Computed values

We ran DFT (r2SCAN) on the yttrium aluminum oxide Y4Al4O11 [P1, no. 1] and found that its dominant Raman mode frequency is 414 cm⁻¹, its area % of the strongest Raman peak is 7, its scattering efficiency of the strongest Raman line is 81 ×10⁻⁹ per cm per sr, its Raman efficiency (total) is 1100 ×10⁻⁹ per cm per sr and its Tr(ε∞)/3 is 4.64.

We ran DFT (r2SCAN) on trilithium niobate [P2/c, no. 13] (300 K) and found that its κph ∥ a is 3.3 W/m·K, its lattice thermal conductivity along the b axis is 3.1 W/m·K and its c-axis lattice thermal conductivity is 4.2 W/m·K.

When the neodymium zinc manganese oxide Nd2ZnMnO6 [C2/m, no. 12] is calculated with r2SCAN+U, the CBM effective mass is 1.20 m_e.

When U2AsON [P3m1, no. 156] is calculated with DFT (r2SCAN), the U 6d orbital occupancy per atom is 1.9, the band center ε_6d − EF of occupied U states is -4.20 eV, the U 5f orbital occupancy per atom is 2.8, the band center ε_5f − EF of occupied U states is -1.10 eV, the As 4s orbital occupancy per atom is 1.4 and the band center ε_4s − EF of occupied As states is -10.47 eV.

We ran r2SCAN+U on CaMn2SnO6 [R3] and found that its bulk modulus is 148 GPa.

When S replacing Se in GaAgP2Se6 [P-31c, no. 163] is calculated with r2SCAN+rVV10 with HSE06 band edges, the (+/0) charge transition level above the VBM is 0.12 eV and the (+/0) charge transition level below the CBM is 1.24 eV.

We ran DFT (r2SCAN) on Cs2AlN5O15 [P3121, no. 152] and found that its minimum nitrogen–oxygen bond distance d_min is 1.20 Å, its minimum aluminum–oxygen bond distance d_min is 1.85 Å and its minimum cesium–oxygen bond distance d_min is 3.13 Å.

We ran DFT (r2SCAN) on the sodium manganese sulfide Na2Mn2S3 [C2/c, no. 15] and found that its Mn 3d orbital occupancy per atom is 5.4, its centroid of the occupied Mn 3d PDOS (E_VBM = 0) is -2.34 eV, its S 3p orbital occupancy per atom is 5.2 and its centroid of the occupied S 3p PDOS (E_VBM = 0) is -2.57 eV.

We ran hybrid DFT (HSE06) on the rubidium sodium magnesium phosphide RbNaMg2P2 [P4mm, no. 99] and found that its theoretical band gap is 1.96 eV.

When holes in TlSe-type InGaSe2 [I4/mcm] is calculated with r2SCAN with spin–orbit coupling (remark: The undoped crystal's own electrons and holes change the coefficient by 10 μV/K or more up to 10²⁰ per cm³ at 300 K, up to 10²⁰ at 600 K and up to 10²⁰ at 900 K, and the second set's often at heavier doping and lower temperature too. Those values hang on the overlap, and on giving electrons and holes the same relaxation time. r2SCAN can close a real gap. HSE06 gives these bands a gap of 0.10 eV), the maximum power factor divided by relaxation time at 600 K with a Seebeck coefficient magnitude of at least 100 μV/K is 12 ×10¹⁰ W/(m K² s) and the maximum power factor divided by relaxation time at 900 K with a Seebeck coefficient magnitude of at least 100 μV/K is 19 ×10¹⁰ W/(m K² s).

When Y replacing La in melt-quenched amorphous La0.4O0.6 (mean of the individual site values) is calculated with hybrid DFT (HSE06) (remark: this method failed its lab check; a learned potential made the glass; the carrier often lies away from the defect), the (0/−) charge transition level above the VBM is 4.21 eV and the (0/−) charge transition level below the CBM is 0.54 eV.

We ran DFT (r2SCAN) on cobalt distannide [I4/mcm, no. 140] (uniaxial [001] strain of -2.25%, laterally clamped) and found that its mean nearest-neighbour (NN) spacing is 2.687 Å, its shortest Co–neighbor distance in the first coordination shell is 2.655 Å and its longest Co–neighbour distance in the first coordination sphere is 2.703 Å.

We ran DFT (r2SCAN) on FeCoPd4 [P4/mmm] and found that its bulk modulus is 174 GPa.

We ran r2SCAN+rVV10 on the thallium neptunium tin sulfide Tl2Np3SnS8 [R3m, no. 160] and found that its m* of holes parallel to the (001) plane is 2.5 m_e and its hole effective mass along the c axis is 0.61 m_e.

We ran r2SCAN+U+rVV10 on PaTiCl6 [C2/m] and found that its effective mass of holes in the [101] direction is 11 m_e.

When the strontium gold oxide Sr6Au2O [P21/c, no. 14] is calculated with DFT (r2SCAN), the heat of formation is -1.01 eV/atom.

We ran optB88-vdW on hemimorphite (Zn4Si2O7(OH)2·H2O) and found that its theoretical smallest valence-to-conduction band separation at the same k-point is 3.39 eV.

When the Sc-Au-Zn-In compound Sc3Au4Zn2In2 [P-3m1, no. 164] is calculated with DFT (r2SCAN), the mean Bader effective charge QB of Sc is 1.63 e, the mean Bader effective charge QB of Au is -1.43 e, the mean Bader effective charge QB of Zn is 0.00 e and the mean Bader effective charge QB of In is 0.43 e.

When the potassium palladium sulfide K2PdS2 [Immm, no. 71] is calculated with hybrid DFT (HSE06), the total magnetic moment per atom is 0.00 μB per atom.

When Ir4GaAl3 [P4/mmm] is calculated with DFT (r2SCAN), the mean Bader effective charge QB of Ir is -1.94 e, the mean Bader effective charge QB of Ga is 0.90 e and the mean Bader effective charge QB of Al is 2.29 e.

When NpBr4Cl2 [P-1, no. 2] is calculated with r2SCAN+rVV10, the minimum neptunium–chlorine bond distance d_min is 2.45 Å and the minimum neptunium–bromine bond distance d_min is 2.61 Å.

We ran r2SCAN+rVV10 on a film of LaOF(100) on Ta(110) (remark: this method missed its lab check) and found that its cross-plane DC dielectric constant of the film is 15.0.

When Hf2Ru5ZnB2 [P4/mbm] is calculated with DFT (r2SCAN), the real part of the dielectric function at 633 nm is 7.8 and the optical dielectric constant (imaginary part, 633 nm) is 16.

We ran DFT (r2SCAN) on Sc8GeAs3Te4 [R-3m] and found that its bulk modulus is 77 GPa.